DFT results

cubic MgZr3P (space group Pm-3m, #221) by MS1 => cell volume V 118.1 Å³, number of atoms in the cell 5
hcp Mo by PET-MAD-S 1.6 (machine-learned potential) => conventional cell volume 32.07 Å³, number of atoms in the cell 2
orthorhombic Fe5CoPd2Pt2 (space group Pmm2, #25) by GGA-PBEsol => volume of the conventional unit cell 128.6 Å³, number of atoms in the cell 10, volume per atom 12.86 Å³
Ba2NiIrO6 (space group P63mc) by r2SCAN+U => cell volume V (20 atoms) 273.6 Å³, volume per atom 13.68 Å³
tetragonal In4P2AsSb (space group P-4m2, #115) by PW91 => unit cell volume 234.2 Å³, number of formula units Z 1
tetragonal CrFePt2 (space group I4/mmm, #139) by r²SCAN => cell volume V (Z = 2) 113.5 Å³
orthorhombic BaPr2Ti3O10 (space group Cmcm, #63) by r²SCAN => volume of the unit cell (64 atoms) 846.1 Å³, volume per atom 13.22 Å³
monoclinic CoFe (space group C2/m, #12) by MACE-MPA-0 (machine-learned potential) => unit-cell volume 139.3 Å³, number of atoms in the cell 12
hexagonal TlSbO3 (space group P6322, #182) by r2SCAN+rVV10 => volume of the conventional unit cell 344.2 Å³, number of atoms in the cell 20
monoclinic B5CN4 (space group C2/m, #12) by r²SCAN => unit cell volume 369.2 Å³, number of formula units Z 4
chalcopyrite AgAlS2 (space group I-42d, #122) by MS2 => volume of the conventional unit cell 336.8 Å³, number of formula units Z 4, volume per atom 21.05 Å³
VCo2NiSi2 (space group Pmc21) by GGA-PBE => cell volume V 141.7 Å³, number of formula units Z 2
cubic GaSb by optB88-vdW => cell volume V (8 atoms) 244.2 Å³
tetragonal Zr2Ir7Ge (space group I4/mmm, #139) by GGA-PBE => unit-cell volume 620.0 Å³, number of atoms in the cell 40, volume per atom 15.50 Å³
trigonal CdZn5O6 (space group P3m1, #156) by GGA-PBE => unit cell volume 157.3 Å³, number of atoms in the cell 12
inverse Heusler Ti2CoAl by GGA-PBEsol => cell volume 222.3 Å³, number of atoms in the cell 16, volume per atom 13.90 Å³